Calculated properties

Formula & Symmetry & System & Theory & Remark & Result & experiment \\
\hline
Ca8AlSn2 & Immm & - & r²SCAN & - & Al 3p orbital occupancy per atom 3.7; DOS-weighted average of E − E_F over occupied Al 3p states -1.43 eV; Sn 5s orbital occupancy per atom 1.7; DOS-weighted average of E − E_F over occupied Sn 5s states -7.53 eV; Sn 5p orbital occupancy per atom 4.4; DOS-weighted average of E − E_F over occupied Sn 5p states -2.15 eV & - \\
ZnAlPSe & R3m, No. 160 & - & HSE06 & - & clamped-ion dielectric permittivity ε(∞) 6.62; index of refraction 2.57; birefringence Δn 0.027; sub-bandgap reflectance 0.194; electronic part of the polarisability (α_el) 13.4 Å³ per formula unit & - \\
Cu4Zn5Al & C2/m & - & r²SCAN & - & volume-normalised absorption cross-section of a small spherical particle in water over 400–700 nm 17 μm²/μm³; volume-normalised absorption cross-section of a small spherical particle in water over 700–1350 nm 2.5 μm²/μm³ & - \\
PbCdI4 & C2/m, No. 12 & indium atom occupying a cadmium lattice site, 1 out of 6 & rVV10 & - & computed occupied-unoccupied gap 0.000 eV & - \\
P63/mmc Re(10-11) on I-42d ZnSiAs2(110) & - & - & r2SCAN+rVV10 & - & minimum interfacial distance 2.39 angstrom; interfacial dipole shift 0.61 eV & - \\
amorphous La0.9Si0.1O1.55 on 4H-SiC & - & - & r2SCAN with hybrid band edges & a learned potential made the glass; this method failed a lab check: barrier for electrons & conduction-edge offset (La0.9Si0.1O1.55 relative to 4H-SiC) 0.414 eV & - \\
Pt2AuS4 & P2/m, No. 10 & - & r²SCAN & - & S a-axis RMS displacement at 298 K 0.084 angstrom; rms displacement u_rms of S along [010] at T = 298 K 0.079 angstrom; rms displacement of S along c at 298 K 0.083 angstrom & - \\
La3CoBi & I4/mcm, No. 140 & - & r2SCAN+rVV10 & - & net spin moment 0.00 μB per atom & - \\
YbMgCd2 & Fm-3m, No. 225 & - & r²SCAN & - & minimum Mg–Cd interatomic distance 3.11 angstrom; minimum Yb–Cd interatomic distance 3.11 angstrom & - \\
Fr2Np(AsO4)2 & I41/amd, No. 141 & - & r2SCAN+U & - & minimum As–O interatomic distance 1.69 angstrom; minimum Np–O interatomic distance 2.35 angstrom; minimum Fr–O interatomic distance 3.03 angstrom & - \\
glaucochroite (CaMnSiO4) & - & - & r2SCAN+U and HSE06 & - & clamped-ion dielectric permittivity ε(∞) 2.92; ionic contribution to the dielectric constant 5.43; index of refraction 1.71; birefringence Δn 0.047; sub-bandgap reflectance 0.069; electronic part of the polarisability (α_el) 8.35 Å³ per formula unit & refractive index = 1.713 (glaucochroite, olivine type, single crystal, at 589 nm, middle principal value, slag crystals, slightly off-stoichiometric with minor Mg, polarizing microscope), size of the birefringence = 0.055 (glaucochroite, olivine type, single crystal, at 589 nm, slag crystals, slightly off-stoichiometric with minor Mg, polarizing microscope) \\
Ca2Mn2Si4O11(OH)4·2H2O & C2, No. 5 & - & r2SCAN+U & - & elastic constant C11 128 GPa; elastic constant C12 51.3 GPa; elastic constant C13 57.9 GPa; elastic constant C22 130 GPa; elastic constant C23 42.7 GPa; elastic constant C33 184 GPa & - \\
trigonal V6C5 & - & temperature: 600 K & r²SCAN & metallic, and in good metals electrons carry most of the heat; by PBEsol, their part is 13 W/(m K) at 300 K; the lattice part leaves out scattering by electrons, so may be too high & lattice heat conductivity 20 W/(m K); lattice thermal conductivity without isotope scattering 20 W/(m K); phonon thermal conductivity κ_ph in grains of size 100 nm 12 W/(m K); lattice contribution to the thermal diffusivity 5.3 mm²/s; constant-volume volumetric heat capacity ρc_v 3.82 MJ/(m³ K); anharmonic linewidth/frequency (heat-capacity-weighted, %) 0.79 & - \\
La2Au6Zn & P-3m1, No. 164 & - & r²SCAN & - & ε″ (interband, 0.5 eV) 70; ε″ (interband, 0.75 eV) 48; ε″ (interband, 1 eV) 35; ε″ (interband, 1.25 eV) 26; ε″ (interband, 1.5 eV) 23; ε″ (interband, 2 eV) 16 & - \\
Ba2InGaO5 & Imma, No. 74 & - & r²SCAN & - & dimensionless Fröhlich coupling strength for electrons 1.72; electron polaron binding energy 90 meV; polaronic electron mass 0.39 m0; average LO phonon energy 51 meV & - \\
FeReAu2Ga4 & Pmm2, No. 25 & superlattice period 1 + 1 & PBEsol+DMFT & - & computed energy band gap 0.00 eV & - \\